Computed values

With HSE06+D3, we obtain for trigonal CsYZn2Te4 (cesium yttrium zinc telluride) (P-3m1) a cell volume V (8 atoms) of 258.4 Å³.
Calculations on RbScH4 (I-4m2) with DFT (PBE) yield a cell volume V of 198.5 Å³ and a number of atoms in the cell of 12.
With r2SCAN meta-GGA, we obtain for As2Sb2Se3Te3 (Imm2) a cell volume V of 549.2 Å³ and a number of atoms in the cell of 20.
With DFT (PBE), we obtain for rock-salt TaC a cell volume V of 89.76 Å³ and a number of atoms in the cell of 8.
With r2SCAN meta-GGA, we obtain for tetragonal ordered Zr0.5Ti0.5O2 (I-4m2) a cell volume V (12 atoms) of 154.3 Å³.
With HSE06 hybrid DFT, we obtain for orthorhombic YNiAlGa intermetallic (Cmc2_1) a cell volume V (Z = 4) of 278.9 Å³ and a volume per atom of 17.43 Å³.
Calculations on LiCoN (Pmn21) with DFT (PBEsol) yield a cell volume V of 55.52 Å³, a number of atoms in the cell of 6 and a volume per atom of 9.253 Å³.
Calculations on orthorhombic Fe4Se5 (iron selenide) (Cmcm) with r2SCAN meta-GGA (remark: not the ground state; doubtful: it relaxed to a cell whose proportions differ from the given one's by over 8%) yield a cell volume V (36 atoms) of 676.9 Å³ and a volume per atom of 18.80 Å³.